DFT results

Formula, Space group, Method, Result
rhombohedral Ag₃Sc₃TiTe₈, R-3m, r2SCAN+rVV10, Ti–Te nearest-neighbor distance 2.83 Å; Sc–Te nearest-neighbor distance 2.92 Å; Ag–Te nearest-neighbor distance 2.99 Å
Sc2MnRh9, P4/mmm, r²SCAN, Mn–Rh nearest-neighbor distance 2.67 Å; Rh–Rh nearest-neighbor distance 2.67 Å; Sc–Rh nearest-neighbor distance 2.73 Å
hexagonal VRu₃, P6₃/mmc, r²SCAN, V–Ru nearest-neighbor distance 2.62 Å
Li4PmHo3Te8, R-3m, r2SCAN+rVV10, Li–Te nearest-neighbor distance 2.99 Å; Ho–Te nearest-neighbor distance 3.06 Å; Pm–Te nearest-neighbor distance 3.12 Å
trigonal Ba₆Ir₂Au, P-31m, r²SCAN, Ba–Ir nearest-neighbor distance 3.05 Å; Ba–Au nearest-neighbor distance 3.41 Å
trigonal Na₂RhCuH₆, P-3m1, r²SCAN, Rh–H nearest-neighbor distance 1.68 Å; Cu–H nearest-neighbor distance 1.91 Å; Na–H nearest-neighbor distance 2.55 Å
triclinic C₁₁H₈IN₃O₂, P-1, r2SCAN+rVV10, H–N nearest-neighbor distance 1.02 Å; H–O nearest-neighbor distance 1.03 Å; C–H nearest-neighbor distance 1.08 Å; C–N nearest-neighbor distance 1.16 Å; C–O nearest-neighbor distance 1.23 Å; C–C nearest-neighbor distance 1.38 Å
monoclinic C₃H₃CsN₂O₃S, P2₁/c, r2SCAN+rVV10, N–H nearest-neighbor distance 1.02 Å; C–H nearest-neighbor distance 1.08 Å; C–N nearest-neighbor distance 1.33 Å; C–C nearest-neighbor distance 1.39 Å; O–S nearest-neighbor distance 1.46 Å; Cs–O nearest-neighbor distance 3.08 Å
trigonal K₃NaCu₂F₉, P-3m1, r²SCAN, Cu–F nearest-neighbor distance 1.90 Å; Na–F nearest-neighbor distance 2.19 Å; K–F nearest-neighbor distance 2.81 Å
cubic Cs₂TlScF₆, Fm-3m, r²SCAN, Sc–F nearest-neighbor distance 2.02 Å; Tl–F nearest-neighbor distance 2.67 Å; Cs–F nearest-neighbor distance 3.33 Å
tetragonal Ti₅Mn₄Pd, P4/mmm, r²SCAN, Ti–Mn nearest-neighbor distance 2.52 Å; Ti–Pd nearest-neighbor distance 2.74 Å
hexagonal Zr₃CoAl₃Si₂, P-62m, r²SCAN, Co–Al nearest-neighbor distance 2.50 Å; Al–Si nearest-neighbor distance 2.59 Å; Zr–Co nearest-neighbor distance 2.63 Å
SrLaMg6, Amm2, r²SCAN, Mg–Mg nearest-neighbor distance 3.12 Å; La–Mg nearest-neighbor distance 3.42 Å; Sr–Mg nearest-neighbor distance 3.47 Å
monoclinic CuAuTeSe₃, P2₁/m, r²SCAN, Cu–Se nearest-neighbor distance 2.38 Å; Se–Se nearest-neighbor distance 2.43 Å; Au–Se nearest-neighbor distance 2.51 Å; Cu–Te nearest-neighbor distance 2.59 Å
cubic MnCo₃N, Pm-3m, r²SCAN, Co–N nearest-neighbor distance 1.87 Å; Mn–Co nearest-neighbor distance 2.65 Å
monoclinic RbTiI₃, C2/m, r2SCAN+U+rVV10, Ti–I nearest-neighbor distance 2.91 Å; Rb–I nearest-neighbor distance 3.64 Å
orthorhombic SrCaPtAg, Amm2, r²SCAN, Pt–Ag nearest-neighbor distance 2.79 Å; Ca–Ag nearest-neighbor distance 3.11 Å; Sr–Pt nearest-neighbor distance 3.12 Å
tetragonal TaCoAl₅, P4/mmm, r²SCAN, Co–Al nearest-neighbor distance 2.40 Å; Al–Al nearest-neighbor distance 2.60 Å; Ta–Al nearest-neighbor distance 2.81 Å
monoclinic Ca₃AgZn, P2₁/m, r²SCAN, Zn–Zn nearest-neighbor distance 2.49 Å; Ca–Zn nearest-neighbor distance 3.10 Å; Ca–Ag nearest-neighbor distance 3.12 Å
monoclinic Rb₃Ni₂Cl₈, C2, r2SCAN+U+rVV10, Ni–Cl nearest-neighbor distance 2.20 Å; Rb–Cl nearest-neighbor distance 3.20 Å
HfPtZn2, F-43m, r²SCAN, Hf–Pt nearest-neighbor distance 2.74 Å; Hf–Zn nearest-neighbor distance 2.74 Å; Pt–Zn nearest-neighbor distance 2.74 Å
tetragonal YNiGa₆, P4/mmm, r²SCAN, Ga–Ga nearest-neighbor distance 2.37 Å; Ni–Ga nearest-neighbor distance 2.46 Å; Y–Ga nearest-neighbor distance 3.17 Å
hexagonal CrMoSe₂S₂, P-6m2, r2SCAN+rVV10, Mo–S nearest-neighbor distance 2.42 Å; Cr–Se nearest-neighbor distance 2.45 Å
triclinic erbium selenite (Er₂(SeO₃)₃), P-1, r²SCAN, Se–O nearest-neighbor distance 1.66 Å; Er–O nearest-neighbor distance 2.17 Å